At the SCAN level, Ti4In3 (space group P6/mmm) shows a cell volume V (Z = 1) of 131.2 Å³. According to MACE-MPA-0 (machine-learned potential), A15 SnV3 has a volume of the conventional unit cell (Z = 2) of 122.3 Å³. At the PBEsol level, Ca3Cu2Hg2P4 (space group P-3m1, #164) shows a volume of the conventional unit cell of 216.9 Å³ and a number of formula units Z of 1. At the r2SCAN level, Heusler HfPd2Sn (space group Fm-3m, #225) shows a cell volume of 281.8 Å³ and a number of atoms in the cell of 16.